Within r2SCAN+rVV10, Sr4SnS5 (space group I4) is found to have an ab-plane effective electron mass of 0.42 mₑ and an effective mass of electrons along the crystallographic c axis of 0.56 mₑ.